## Cu2SbTe (P-6m2)
r2SCAN results
single-crystal elastic constant C11: 126 GPa
single-crystal elastic constant C12: 72.2 GPa
single-crystal elastic constant C13: 63.7 GPa
single-crystal elastic constant C33: 115 GPa
single-crystal elastic constant C44: 23.3 GPa